Calculated properties

crystal, space group, system, theory, remark, result
tetragonal BaCdSb₂, I4/mmm, conduction-band electrons, r2SCAN+SOC, "The undoped crystal's own electrons and holes change the coefficient by 10 μV/K or more up to 10²⁰ per cm³ at 300 K, up to 10²⁰ at 600 K and up to 10²⁰ at 900 K, and the second set's often at heavier doping and lower temperature too. Those values hang on the overlap, and on giving electrons and holes the same relaxation time. r2SCAN can close a real gap", largest ratio of power factor to scattering time at 300 K 49 ×10¹⁰ W/(m K² s)
Ge3Si13, P1, holes, r2SCAN+SOC, "The undoped crystal's own electrons and holes change the coefficient by 10 μV/K or more up to 10¹⁹ per cm³ at 900 K, and the second set's often at heavier doping and lower temperature too. Those values hang on the gap, and on giving electrons and holes the same relaxation time. r2SCAN usually makes a gap too narrow. HSE06 gives these bands a gap of 1.07 eV", largest ratio of power factor to scattering time at 300 K 14 ×10¹⁰ W/(m K² s); largest ratio of power factor to scattering time at 600 K 37 ×10¹⁰ W/(m K² s); largest ratio of power factor to scattering time at 900 K 59 ×10¹⁰ W/(m K² s)
orthorhombic cadmium diphosphide, Pna2₁, p-type transport, HSE06+SOC, -, (S²σ/τ)_max at T = 300 K subject to abs(S) ≥ 100 μV/K 13 ×10¹⁰ W/(m K² s)
cubic NH₄BPO₄F, P2₁3, p-type transport, HSE06+SOC, "The holes are so heavy that they may hop rather than move in bands, which the calculation assumes", largest ratio of power factor to scattering time at 300 K 4.6 ×10¹⁰ W/(m K² s); largest ratio of power factor to scattering time at 600 K 3.7 ×10¹⁰ W/(m K² s); largest ratio of power factor to scattering time at 900 K 3.1 ×10¹⁰ W/(m K² s)
monoclinic PdP₂O₆, C2/c, p-type transport, r2SCAN+SOC, "The holes are so heavy that they may hop rather than move in bands, which the calculation assumes", largest ratio of power factor to scattering time at 300 K 11 ×10¹⁰ W/(m K² s); largest ratio of power factor to scattering time at 600 K 7.7 ×10¹⁰ W/(m K² s); largest ratio of power factor to scattering time at 900 K 5.7 ×10¹⁰ W/(m K² s)
Ag2CdSiTe3S, Cm, electrons, r2SCAN+SOC, "The undoped crystal's own electrons and holes change the coefficient by 10 μV/K or more up to 10¹⁸ per cm³ at 900 K, and the second set's often at heavier doping and lower temperature too. Those values hang on the gap, and on giving electrons and holes the same relaxation time. r2SCAN usually makes a gap too narrow. HSE06 gives these bands a gap of 1.13 eV", largest ratio of power factor to scattering time at 300 K 3.4 ×10¹⁰ W/(m K² s); largest ratio of power factor to scattering time at 600 K 13 ×10¹⁰ W/(m K² s); largest ratio of power factor to scattering time at 900 K 26 ×10¹⁰ W/(m K² s)
Cs2GeF6, Fm-3m, electrons, HSE06+SOC, -, largest ratio of power factor to scattering time at 300 K 3.1 ×10¹⁰ W/(m K² s); largest ratio of power factor to scattering time at 600 K 8.6 ×10¹⁰ W/(m K² s); largest ratio of power factor to scattering time at 900 K 15 ×10¹⁰ W/(m K² s)
CdCN3H6Br3, C2/c, electrons, r2SCAN+SOC, -, largest ratio of power factor to scattering time at 300 K 2.8 ×10¹⁰ W/(m K² s); largest ratio of power factor to scattering time at 600 K 7.5 ×10¹⁰ W/(m K² s); largest ratio of power factor to scattering time at 900 K 13 ×10¹⁰ W/(m K² s)
tetragonal Na₅CuO₂S, P4/mmm, conduction-band electrons, HSE06+SOC, -, (S²σ/τ)_max at T = 300 K subject to abs(S) ≥ 100 μV/K 3.0 ×10¹⁰ W/(m K² s); (S²σ/τ)_max at T = 600 K subject to abs(S) ≥ 100 μV/K 12 ×10¹⁰ W/(m K² s)
triclinic Y₄Ti₃O₁₂, P1̄, p-type transport, HSE06+SOC, -, largest ratio of power factor to scattering time at 300 K 5.7 ×10¹⁰ W/(m K² s); largest ratio of power factor to scattering time at 600 K 7.7 ×10¹⁰ W/(m K² s); largest ratio of power factor to scattering time at 900 K 7.7 ×10¹⁰ W/(m K² s)
yavapaiite-type BaSn(PO₄)₂, -, p-type transport, r2SCAN+SOC, -, largest ratio of power factor to scattering time at 300 K 14 ×10¹⁰ W/(m K² s); largest ratio of power factor to scattering time at 600 K 25 ×10¹⁰ W/(m K² s); largest ratio of power factor to scattering time at 900 K 29 ×10¹⁰ W/(m K² s)
orthorhombic CsLuCdTe₃, Cmcm, p-type transport, r2SCAN+SOC, -, largest ratio of power factor to scattering time at 300 K 4.1 ×10¹⁰ W/(m K² s); largest ratio of power factor to scattering time at 600 K 11 ×10¹⁰ W/(m K² s); largest ratio of power factor to scattering time at 900 K 17 ×10¹⁰ W/(m K² s)
antiperovskite Ba₃SnO, -, p-type transport, HSE06+SOC, -, largest ratio of power factor to scattering time at 300 K 5.7 ×10¹⁰ W/(m K² s); largest ratio of power factor to scattering time at 600 K 16 ×10¹⁰ W/(m K² s); largest ratio of power factor to scattering time at 900 K 34 ×10¹⁰ W/(m K² s)
γ-erbium trihydride, -, p-type transport, r2SCAN+SOC, "The undoped crystal's own electrons and holes change the coefficient by 10 μV/K or more up to 10¹⁹ per cm³ at 300 K, up to 10²⁰ at 600 K and up to 10²⁰ at 900 K, and the second set's often at heavier doping and lower temperature too. Those values hang on the gap, and on giving electrons and holes the same relaxation time. r2SCAN can close a real gap. In the DFT code and without spin-orbit coupling, HSE06 gives these bands a gap of 0.15 eV", largest ratio of power factor to scattering time at 300 K 1.8 ×10¹⁰ W/(m K² s); largest ratio of power factor to scattering time at 600 K 5.7 ×10¹⁰ W/(m K² s); largest ratio of power factor to scattering time at 900 K 11 ×10¹⁰ W/(m K² s)
IrSbTe, P213, electrons, HSE06+SOC, -, (S²σ/τ)_max at T = 300 K subject to abs(S) ≥ 100 μV/K 3.7 ×10¹⁰ W/(m K² s); (S²σ/τ)_max at T = 600 K subject to abs(S) ≥ 100 μV/K 18 ×10¹⁰ W/(m K² s)
CrO3, Ama2, electrons, r2SCAN+SOC, "The electrons are so heavy that they may hop rather than move in bands, which the calculation assumes", largest ratio of power factor to scattering time at 300 K 16 ×10¹⁰ W/(m K² s); largest ratio of power factor to scattering time at 600 K 20 ×10¹⁰ W/(m K² s); largest ratio of power factor to scattering time at 900 K 21 ×10¹⁰ W/(m K² s)
cubic perovskite RbHgF₃, -, conduction-band electrons, HSE06+SOC, -, largest ratio of power factor to scattering time at 300 K 2.6 ×10¹⁰ W/(m K² s); largest ratio of power factor to scattering time at 600 K 7.2 ×10¹⁰ W/(m K² s); largest ratio of power factor to scattering time at 900 K 13 ×10¹⁰ W/(m K² s)
monoclinic CdZn₂Se₃, Cc, p-type transport, r2SCAN+SOC, -, (S²σ/τ)_max at T = 300 K subject to abs(S) ≥ 100 μV/K 6.8 ×10¹⁰ W/(m K² s); (S²σ/τ)_max at T = 600 K subject to abs(S) ≥ 100 μV/K 24 ×10¹⁰ W/(m K² s)
orthorhombic Sr₄SbNTe, Cmcm, p-type transport, r2SCAN+SOC, "The undoped crystal's own electrons and holes change the coefficient by 10 μV/K or more up to 10¹⁹ per cm³ at 900 K, and the second set's often at heavier doping and lower temperature too. Those values hang on the gap, and on giving electrons and holes the same relaxation time. r2SCAN usually makes a gap too narrow. HSE06 gives these bands a gap of 1.09 eV", largest ratio of power factor to scattering time at 300 K 7.0 ×10¹⁰ W/(m K² s); largest ratio of power factor to scattering time at 600 K 20 ×10¹⁰ W/(m K² s); largest ratio of power factor to scattering time at 900 K 35 ×10¹⁰ W/(m K² s)
Ba2La2ZnW2O12, R-3, electrons, HSE06+SOC, -, largest ratio of power factor to scattering time at 300 K 13 ×10¹⁰ W/(m K² s); largest ratio of power factor to scattering time at 600 K 12 ×10¹⁰ W/(m K² s); largest ratio of power factor to scattering time at 900 K 11 ×10¹⁰ W/(m K² s)
CdZn3Te4, P-43m, electrons, HSE06+SOC, -, largest ratio of power factor to scattering time at 300 K 1.3 ×10¹⁰ W/(m K² s); largest ratio of power factor to scattering time at 600 K 5.3 ×10¹⁰ W/(m K² s); largest ratio of power factor to scattering time at 900 K 18 ×10¹⁰ W/(m K² s)
tetragonal MgZrN₂, I4₁/amd, p-type transport, r2SCAN+SOC, "The undoped crystal's own electrons and holes change the coefficient by 10 μV/K or more up to 10¹⁸ per cm³ at 900 K, and the second set's often at heavier doping and lower temperature too. Those values hang on the gap, and on giving electrons and holes the same relaxation time. r2SCAN usually makes a gap too narrow. HSE06 gives these bands a gap of 1.57 eV", largest ratio of power factor to scattering time at 300 K 11 ×10¹⁰ W/(m K² s); largest ratio of power factor to scattering time at 600 K 37 ×10¹⁰ W/(m K² s); largest ratio of power factor to scattering time at 900 K 75 ×10¹⁰ W/(m K² s)
beta-lanthanum scandium borate, -, p-type transport, r2SCAN+SOC, -, largest ratio of power factor to scattering time at 300 K 4.5 ×10¹⁰ W/(m K² s); largest ratio of power factor to scattering time at 600 K 8.9 ×10¹⁰ W/(m K² s); largest ratio of power factor to scattering time at 900 K 11 ×10¹⁰ W/(m K² s)
monoclinic Ca₂Bi₂O₅, P2₁/c, p-type transport, HSE06+SOC, -, largest ratio of power factor to scattering time at 300 K 10 ×10¹⁰ W/(m K² s); largest ratio of power factor to scattering time at 600 K 25 ×10¹⁰ W/(m K² s); largest ratio of power factor to scattering time at 900 K 38 ×10¹⁰ W/(m K² s)
orthorhombic barium monogermanide, Cmcm, p-type transport, HSE06+SOC, -, largest ratio of power factor to scattering time at 300 K 0.50 ×10¹⁰ W/(m K² s); largest ratio of power factor to scattering time at 600 K 1.7 ×10¹⁰ W/(m K² s); largest ratio of power factor to scattering time at 900 K 1.9 ×10¹⁰ W/(m K² s)
monoclinic BaIr₄S₈, C2/m, p-type transport, r2SCAN+SOC, "The undoped crystal's own electrons and holes change the coefficient by 10 μV/K or more up to 10¹⁹ per cm³ at 900 K, and the second set's often at heavier doping and lower temperature too. Those values hang on the gap, and on giving electrons and holes the same relaxation time. r2SCAN usually makes a gap too narrow. HSE06 gives these bands a gap of 1.61 eV", largest ratio of power factor to scattering time at 300 K 9.2 ×10¹⁰ W/(m K² s); largest ratio of power factor to scattering time at 600 K 13 ×10¹⁰ W/(m K² s); largest ratio of power factor to scattering time at 900 K 18 ×10¹⁰ W/(m K² s)
monoclinic Ba₄Te₂SeS, P2/m, conduction-band electrons, HSE06+SOC, -, largest ratio of power factor to scattering time at 300 K 10 ×10¹⁰ W/(m K² s); largest ratio of power factor to scattering time at 600 K 29 ×10¹⁰ W/(m K² s); largest ratio of power factor to scattering time at 900 K 52 ×10¹⁰ W/(m K² s)
ZrGeTe4, Cmc21, electrons, r2SCAN+SOC, "The undoped crystal's own electrons and holes change the coefficient by 10 μV/K or more up to 10¹⁹ per cm³ at 600 K and up to 10¹⁹ at 900 K, and the second set's often at heavier doping and lower temperature too. Those values hang on the gap, and on giving electrons and holes the same relaxation time. r2SCAN usually makes a gap too narrow. HSE06 gives these bands a gap of 0.62 eV", largest ratio of power factor to scattering time at 300 K 7.1 ×10¹⁰ W/(m K² s); largest ratio of power factor to scattering time at 600 K 18 ×10¹⁰ W/(m K² s); largest ratio of power factor to scattering time at 900 K 26 ×10¹⁰ W/(m K² s)
cubic sodium bromate, P2₁3, conduction-band electrons, r2SCAN+SOC, -, largest ratio of power factor to scattering time at 300 K 14 ×10¹⁰ W/(m K² s); largest ratio of power factor to scattering time at 600 K 16 ×10¹⁰ W/(m K² s); largest ratio of power factor to scattering time at 900 K 16 ×10¹⁰ W/(m K² s)
CaAu2O4, I41/a, electrons, HSE06+SOC, -, largest ratio of power factor to scattering time at 300 K 6.9 ×10¹⁰ W/(m K² s); largest ratio of power factor to scattering time at 600 K 15 ×10¹⁰ W/(m K² s); largest ratio of power factor to scattering time at 900 K 20 ×10¹⁰ W/(m K² s)
chalcopyrite magnesium silicon arsenide, -, conduction-band electrons, r2SCAN+SOC, -, (S²σ/τ)_max at T = 300 K subject to abs(S) ≥ 100 μV/K 2.5 ×10¹⁰ W/(m K² s); (S²σ/τ)_max at T = 600 K subject to abs(S) ≥ 100 μV/K 23 ×10¹⁰ W/(m K² s)
cubic double perovskite Sr2MgTeO6, Fm-3m, electrons, r2SCAN+SOC, -, largest ratio of power factor to scattering time at 300 K 2.6 ×10¹⁰ W/(m K² s); largest ratio of power factor to scattering time at 600 K 7.1 ×10¹⁰ W/(m K² s); largest ratio of power factor to scattering time at 900 K 13 ×10¹⁰ W/(m K² s)